Simulation summary

crystal & symmetry & method & narrowing of the bands at the Fermi level by G0W0 from r2SCAN [%] & occupied bandwidth by G0W0 from r2SCAN [eV] & quasiparticle weight Z at the Fermi level by G0W0 from r2SCAN \\
\hline
tetragonal Zr$_{3}$Te & I$\bar{4}$ & G0W0@r2SCAN & 3 & 3.00 & 0.698 \\
cubic TaO$_{2}$ & Fm$\bar{3}$m & G0W0@r2SCAN & 22 & 0.83 & 0.48 \\